[r²SCAN shifted to the HSE06 gap + spin-orbit coupling] Na2PbBr4 (#65): n (E ∥ a, λ = 589 nm) = 2.05, refractive index along the b axis at 589 nm = 2.05, index of refraction for c-polarized light (589 nm) = 2.07
[r²SCAN] VRhPd (#107): NN V–Rh separation = 2.54 Å, NN V–Pd separation = 2.68 Å
[TPSS] W2B (I4/mcm), -0.75% uniaxial strain along [001]: DOS within ~0.2 eV of EF = 0.586 states/eV per atom
[r²SCAN+rVV10] Cmce Bi2TeO6(010) on a Fm-3m SrO(100) substrate: work of separation = 1.40 J m⁻², minimum atom–atom distance between film and substrate = 2.29 Å, interface dipole = 3.27 eV
[r²SCAN+U] GaTiF5 (#15): formation energy per atom = -3.05 eV/atom
[r²SCAN] CaCu5Al7 (#44): G-modulus = 77.7 GPa, Young's modulus E = 188 GPa, Poisson ratio = 0.21, calculated density = 4.74 g/cm³, bulk modulus of elasticity = 109 GPa, elastic anisotropy (universal index) = 0.05
[r²SCAN] RbLiDy2O4 (#63): energy offset between the first and second valence bands = 0.00 eV
[r²SCAN] LaMgCu4 (#216): bare Drude plasma energy = 4.19 eV, energy of the lowest plasmon mode = 11.84 eV, plasmonic quality factor −ε1/ε2 at 633 nm = 0.54, solar absorptance at zero transmittance = 38 %, visible light transmittance of a 10 nm film = 30 %, average interband dielectric loss factor ε″ over the 800–2500 nm band = 45
[HSE] Eu3GaO6 (#36): calculated direct band gap = 3.22 eV
[r²SCAN] HfPtAl (#189): optical reflectivity R at 450 nm = 51 %, optical reflectivity R at 550 nm = 51 %, optical reflectivity R at 633 nm = 53 %, optical reflectivity R at 650 nm = 53 %
[LDA+U] K2BaMnV2O8 (#164), neutral point defect Va_K, 28-atom cell: net spin magnetization integrated over the cell = 9 Bohr magnetons, maximum local spin moment = 4.577 Bohr magnetons
[r²SCAN] NaFeSiBO6 (#4) (remark: the magnetic order is undecided): largest atom-resolved magnetic moment = 3.21 Bohr magnetons, magnetisation μ0M = 0.49 T
[HSE] BaZrN2 (#129), point defect Vac_Zr (remark: further charges may be stable): (2+/+) charge transition level above the VBM = 0.89 eV, (2+/+) charge transition level below the CBM = 1.18 eV, (+/0) charge transition level above the VBM = 1.16 eV, (+/0) charge transition level below the CBM = 0.91 eV, (0/3−) charge transition level above the VBM = 1.20 eV, (0/3−) charge transition level below the CBM = 0.87 eV
[GGA-PBEsol] La2CdSi2 (#12): DOS within ~0.2 eV of EF = 0.446 states/eV per atom
[GGA-PBEsol] normal spinel Mg2TiO4 (Fd-3m): mean atomic volume = 10.5 Å³/atom
[MACE-MPA-0 (machine-learned potential)] L12 Pd3Ag, -2.25% biaxial strain in the (001) plane, other dimensions held (remark: without LO-TO splitting): highest Γ-point phonon frequency = 203 cm-1